DFT results

delafossite CuGaO2 in R-3m, (10-10) surface, 5.1 Å film | HSE06 | surface ionization energy: 5.2 eV
Li3InP2 in Cmce, (221) surface | r²SCAN | surface ionization energy: 4.0 eV
PbSn3Te4 in Cmmm, (010) surface, terminated by Sn2Te2 over PbSnTe2, from the bulk band edges | r2SCAN+rVV10 | surface ionization energy: 4.0 eV
SrAlO(BO3) in Pccn, (110) surface, ending in O over O, from the bulk band edges | r²SCAN | surface ionization energy: 7.4 eV
Sr4(CN2)N2 in Pnma, (101) surface, ending in Sr over N, N (out of CN), Sr, C (out of CN) and 2 N, from the bulk band edges | HSE06 | surface ionization energy: 2.5 eV
GaAl4As5 in I-4, (210) surface | r²SCAN | surface ionization energy: 5.5 eV
rhombohedral LaGaO3 in R-3c, (11-20) surface, terminated by 2 O over O, from the bulk band edges | HSE06 | surface ionization energy: 7.4 eV
PbMnBr4 in P2/m, nanosheet, number of layers: 3 | r2SCAN+rVV10 | surface ionization energy: 6.7 eV
La2Zn2SbAsO2 in P4mm, (102) surface, terminated by Zn over O and As, from the bulk band edges | HSE06 | surface ionization energy: 4.0 eV
CsSrF3 in Pm-3m, (100) surface, terminated by a half-occupied layer of CsF over SrF2, from the bulk band edges | HSE06 | surface ionization energy: 8.2 eV
MgPb3S3Se in Cm, (010) surface, 8.2 Å slab | PBEsol | surface ionization energy: 4.7 eV
K2HfO3 in Pnma, (011) surface | r²SCAN | surface ionization energy: 3.7 eV
HgSbTeI in Cm, (010) surface, 4.2 Å slab | r²SCAN | surface ionization energy: 5.3 eV
Sn2Se3 in Pnma, (101) surface, ending in Sn over half a plane of Se and Se, from the bulk band edges | HSE06 | surface ionization energy: 4.9 eV
(NH4)2VOF4 in Pna21, (110) surface, terminated by H (out of NH2O) over NHO (out of NH2O) and HF, from the bulk band edges | HSE06 | surface ionization energy: 6.3 eV
vacancy-ordered double perovskite K2TiCl6 in Fm-3m, (111) surface, 5.6 Å slab | HSE06 | surface ionization energy: 7.8 eV
La2SnS5 in Pbam, (010) surface | r2SCAN+rVV10 | surface ionization energy: 5.9 eV
GaAl2N3 in Cc, (010) surface | r²SCAN | surface ionization energy: 5.8 eV
RbFeO6I in P312, (11-20) surface, 10.1 Å slab | PBEsol | surface ionization energy: 6.3 eV
SiTe in C2, nanosheet, number of layers: 3 | rVV10 | surface ionization energy: 4.3 eV
GaSiO3 in P-31m, (11-20) surface, 9.4 Å slab | LAK | surface ionization energy: 7.7 eV
CaTiF5 in C2/c, (110) surface, ending in F over F and F, from the bulk band edges | r2SCAN+U | surface ionization energy: 7.0 eV
Ge3N4 in I-43d, (100) surface, terminated by a half-occupied layer of N over 2 Ge, from the bulk band edges | r²SCAN | surface ionization energy: 6.5 eV
HoNbO4 in C2/c, (110) surface, ending in HoO over O, from the bulk band edges | r²SCAN (remark: 4f levels left out) | surface ionization energy: 5.8 eV